| Crystal | Space group | Method | Result |
|---|---|---|---|
| MnNbOF5·4H2O | P21 | r²SCAN+U+rVV10 | field gradient Vzz (Mn) 1.46 ×10²¹ V/m²; field gradient's asymmetry (Mn) 0.65; quadrupole coupling size (Mn) 11.7 MHz; highest NQR line (Mn) 3.27 MHz; field gradient Vzz (Nb) -12.5 ×10²¹ V/m²; field gradient's asymmetry (Nb) 0.11 |
| Tm$_{4}$Mn$_{4}$Sn$_{7}$ | I4/mmm | r2SCAN meta-GGA | field gradient Vzz (Mn) -1.29 ×10²¹ V/m²; field gradient's asymmetry (Mn) 0.30; quadrupole coupling size (Mn) 10.3 MHz; highest NQR line (Mn) 3.05 MHz |
| PbMgCdO$_{4}$ | Imma | r2SCAN meta-GGA | field gradient Vzz (Pb) -22.8 ×10²¹ V/m²; field gradient's asymmetry (Pb) 0.56; field gradient Vzz (Mg) -0.59 ×10²¹ V/m²; field gradient's asymmetry (Mg) 0.53; quadrupole coupling size (Mg) 2.82 MHz; highest NQR line (Mg) 0.805 MHz |
| Sn$_{2}$OClF | Cmme | r2SCAN meta-GGA | field gradient Vzz (Sn) -19.8 ×10²¹ V/m²; field gradient's asymmetry (Sn) 0.56; field gradient Vzz (O) -0.77 ×10²¹ V/m²; field gradient's asymmetry (O) 0.30; quadrupole coupling size (O) 0.476 MHz; highest NQR line (O) 0.140 MHz |
| SrInSnBi | Pmmm | r²SCAN+rVV10 | field gradient Vzz (Sr) -0.68 ×10²¹ V/m²; field gradient's asymmetry (Sr) 0.22; quadrupole coupling size (Sr) 5.02 MHz; highest NQR line (Sr) 0.833 MHz; field gradient Vzz (In) -6.68 ×10²¹ V/m²; field gradient's asymmetry (In) 0.62 |
| MgHf2Zr3N6 | C2/m | r2SCAN meta-GGA | field gradient Vzz (Mg) -0.21 ×10²¹ V/m²; field gradient's asymmetry (Mg) 0.06; quadrupole coupling size (Mg) 0.995 MHz; highest NQR line (Mg) 0.298 MHz; field gradient Vzz (Hf) 3.03 ×10²¹ V/m²; field gradient's asymmetry (Hf) 0.51 |
| Mg4CuIn3 | P4/mmm | r2SCAN meta-GGA | field gradient Vzz (Cu) 1.90 ×10²¹ V/m²; field gradient's asymmetry (Cu) 0.00; quadrupole coupling size (Cu) 10.1 MHz; highest NQR line (Cu) 5.05 MHz |
| Hf$_{5}$Ru$_{4}$In | P4/mmm | r2SCAN meta-GGA | field gradient Vzz (In) -6.96 ×10²¹ V/m²; field gradient's asymmetry (In) 0.00; quadrupole coupling size (In) 130 MHz; highest NQR line (In) 21.7 MHz |